Calculated properties

Crystal	Symmetry	Theory	Result
rhombohedral thallium beryllium neptunium chloride (TlBe$_{2}$NpCl$_{8}$)	R$\bar{3}$	r2SCAN+rVV10 shifted to the HSE06 gap	ordinary refractive index at 589 nm 1.81; n (E ∥ c, λ = 589 nm) 1.83
CuNbN2	R-3m	r2SCAN shifted to the HSE06 gap	ordinary refractive index at 589 nm 4.61; n (E ∥ c, λ = 589 nm) 3.75
monoclinic C$_{7}$H$_{15}$NO$_{5}$	P2$_{1}$	r2SCAN+rVV10 shifted to the HSE06 gap	n (E ∥ b, λ = 589 nm) 1.61; refractive index at 589 nm for light polarized at 18° to a 1.62; n at 589 nm along the indicatrix axis 17° from the crystallographic c axis 1.62
tetragonal rubidium thallium neptunium fluoride (RbTl$_{2}$NpF$_{8}$)	I$\bar{4}$m2	r2SCAN shifted to the HSE06 gap	ordinary refractive index at 589 nm 1.86; n (E ∥ c, λ = 589 nm) 1.83
orthorhombic strontium magnesium bismuth antimonide (Sr$_{2}$MgBiSb)	Cmc2$_{1}$	r2SCAN shifted to the HSE06 gap with spin–orbit coupling	refractive index n$_{a}$ at 589 nm 3.68; n (E ∥ b, λ = 589 nm) 4.01; n (E ∥ c, λ = 589 nm) 3.95
orthorhombic perovskite samarium orthoferrite	-	r2SCAN+U shifted to the HSE06 gap	refractive index n$_{a}$ at 589 nm 2.30; n (E ∥ b, λ = 589 nm) 2.26; n (E ∥ c, λ = 589 nm) 2.29
rhombohedral cadmium zinc telluride (CdZnTe$_{2}$)	R3m	r2SCAN+rVV10 shifted to the HSE06 gap	ordinary refractive index at 589 nm 3.01; n (E ∥ c, λ = 589 nm) 3.08
orthorhombic silver scandium neptunium selenide (AgScNpSe$_{4}$)	Imma	r2SCAN+rVV10 shifted to the HSE06 gap	refractive index n$_{a}$ at 589 nm 3.15; n (E ∥ b, λ = 589 nm) 3.35; n (E ∥ c, λ = 589 nm) 3.35
orthorhombic sodium gold bismuth antimonide (Na$_{4}$Au$_{2}$BiSb)	Amm2	r2SCAN shifted to the HSE06 gap with spin–orbit coupling	refractive index n$_{a}$ at 589 nm 2.55; n (E ∥ b, λ = 589 nm) 3.27; n (E ∥ c, λ = 589 nm) 4.04
monoclinic BiCmBr$_{6}$	C2	r2SCAN+rVV10 shifted to the HSE06 gap	refractive index n for 589 nm light polarised normal to (001) 2.08; refractive index n$_{a}$ at 589 nm 2.13; n (E ∥ b, λ = 589 nm) 2.13
monoclinic platinum tin fluoride (PtSnF$_{6}$)	C2/m	r2SCAN+rVV10 shifted to the HSE06 gap	n at 589 nm along the indicatrix axis 46° from the crystallographic c axis 1.62; n (E ∥ b, λ = 589 nm) 1.65; refractive index at 589 nm for light polarized at 26° to a 1.68
tetragonal cesium scandium selenide (CsScSe$_{4}$)	P4/nbm	r2SCAN+rVV10 shifted to the HSE06 gap	ordinary refractive index at 589 nm 3.50; n (E ∥ c, λ = 589 nm) 2.50
monoclinic C$_{24}$H$_{34}$O$_{6}$	C2	r2SCAN+rVV10 shifted to the HSE06 gap	n (E ∥ c, λ = 589 nm) 1.62; n (E ∥ b, λ = 589 nm) 1.67; refractive index at 589 nm normal to the bc plane 1.79
rhombohedral Ni(OH)F	R3m	r2SCAN+U+rVV10 shifted to the HSE06 gap	ordinary refractive index at 589 nm 1.63; n (E ∥ c, λ = 589 nm) 1.61
triclinic NaIBr$_{3}$	P$\bar{1}$	r2SCAN+rVV10 shifted to the HSE06 gap	n at 589 nm along the indicatrix axis 19° from the crystallographic c axis 1.73; refractive index for 589 nm light polarised at an angle of 28° to the b-axis 3.05; refractive index at 589 nm for light polarized at 46° to a 3.19
PbInAlCl6	P312	r2SCAN+rVV10 shifted to the HSE06 gap	ordinary refractive index at 589 nm 2.01; n (E ∥ c, λ = 589 nm) 1.93
tetragonal Ta$_{2}$RuPtSn$_{2}$ intermetallic	I$\bar{4}$2d	r2SCAN shifted to the HSE06 gap	ordinary refractive index at 589 nm 5.46; n (E ∥ c, λ = 589 nm) 5.42
SrGaPO	P63mc	r2SCAN shifted to the HSE06 gap	ordinary refractive index at 589 nm 2.83; n (E ∥ c, λ = 589 nm) 2.27
triclinic NaHSe$_{2}$	P1	r2SCAN shifted to the HSE06 gap	refractive index n for 589 nm light polarised normal to (001) 2.14; n(589 nm, E nearly ⊥ ac) 2.39; refractive index at 589 nm for light polarized at 6° to a 4.33
Rb2ScPuTe4	P2/m	r2SCAN+rVV10 shifted to the HSE06 gap	refractive index at 589 nm approximately along c* 2.54; n (E ∥ b, λ = 589 nm) 2.81; refractive index at 589 nm for light polarized at 5° to a 3.10
rhombohedral Sr$_{3}$SF$_{3}$	R$\bar{3}$	r2SCAN shifted to the HSE06 gap	ordinary refractive index at 589 nm 2.28; n (E ∥ c, λ = 589 nm) 1.23
Cs3LaSb2O6	P-3m1	r2SCAN shifted to the HSE06 gap	ordinary refractive index at 589 nm 1.96; n (E ∥ c, λ = 589 nm) 1.88
orthorhombic rubidium cadmium rhodium fluoride (RbCdRhF$_{6}$)	Imma	r2SCAN shifted to the HSE06 gap	refractive index n$_{a}$ at 589 nm 1.65; n (E ∥ b, λ = 589 nm) 1.56; n (E ∥ c, λ = 589 nm) 1.56
orthorhombic radium lead selenide (RaPb$_{3}$Se$_{4}$)	Cmmm	r2SCAN shifted to the HSE06 gap with spin–orbit coupling	refractive index n$_{a}$ at 589 nm 4.28; n (E ∥ b, λ = 589 nm) 4.41; n (E ∥ c, λ = 589 nm) 4.44